First-principles data

InGaSn (space group I4mm); r2SCAN meta-GGA; permittivity at 633 nm (ε1): -47; permittivity at 633 nm (ε2): 21
Ta$_{4}$ZrFe$_{5}$ (space group P4/mmm), external pressure of 6 GPa; PET-OMat-S (machine-learned potential); shear modulus (Hill average): 64.89 GPa; Young's modulus (Hill average): 177.0 GPa; elastic constant C11: 310.6 GPa; elastic constant C12: 165.1 GPa; elastic constant C13: 170.7 GPa; elastic constant C33: 311.4 GPa
Ta$_{2}$MoAl$_{7}$Co (space group Cm); r2SCAN meta-GGA; density: 7.081 g/cm³; mean distance to the nearest neighbour: 2.630 Å; lattice constant a: 9.261 Å; lattice constant b: 3.701 Å; lattice constant c: 9.952 Å; β of the conventional cell: 104.0 °
Gd$_{2}$Be$_{2}$GeO$_{7}$ (space group P$\bar{4}$2$_{1}$m); r2SCAN meta-GGA; mean on site force constant (Gd): 214 N/m; mean on site force constant (Be): 270 N/m; mean on site force constant (Ge): 628 N/m; mean on site force constant (O): 256 N/m